DFT results

Within SevenNet-0 (machine-learned potential), Pb₃Si in P4̄m2 (remark: doubtful: it relaxed to a cell whose proportions differ from the given one's by over 8%) is found to have a volume of the conventional unit cell (Z = 1) of 149.5 Å³ and a volume per atom of 37.37 Å³.
Within PET-OMat-S (machine-learned potential), MoTiN₂ in P3̄m1 is found to have a volume of the conventional unit cell (16 atoms) of 158.9 Å³ and a volume per atom of 9.934 Å³.
B2 MgSc in Pm-3m was studied in DFT (PBE), where its volume of the conventional unit cell (Z = 1) equals 46.55 Å³ and its volume per atom equals 23.28 Å³.
GaBe₂HgCuTe₅ in C2 was studied in r2SCAN+rVV10, where its volume of the conventional unit cell (Z = 4) equals 1058 Å³.
Fe4Co3Ni in P4/mmm was studied in DFT (PBE), where its volume of the conventional unit cell equals 91.90 Å³ and its number of atoms in the cell equals 8.
Tc₃AlCu₃YO₁₂ in R3̄ was studied in r2SCAN+U, where its volume of the conventional unit cell (hexagonal axes) equals 615.0 Å³ and its number of formula units Z equals 3.
Within r2SCAN meta-GGA, Al₂CuPd₃Hf₂ in P3m1 is found to have a volume of the conventional unit cell (8 atoms) of 131.4 Å³.
Within PBEsol+D3(BJ), β-copper(I) iodide in P3̄m1 is found to have a volume of the conventional unit cell (Z = 2) of 95.65 Å³.
Within r2SCAN meta-GGA, FeCuF₆ in P2₁/c is found to have a volume of the conventional unit cell of 197.6 Å³ and a number of formula units Z of 2.
GeSi₂ in P3m1 was studied in DFT (PBEsol), where its volume of the conventional unit cell equals 125.0 Å³ and its number of atoms in the cell equals 6.
Within DFT-LDA, Al3P2As in I-4m2 is found to have a volume of the conventional unit cell of 252.4 Å³ and a number of formula units Z of 2.
Within PBE+D3(BJ), GeSSe in P3m1 is found to have a volume of the conventional unit cell (Z = 1) of 62.34 Å³ and a volume per atom of 20.78 Å³.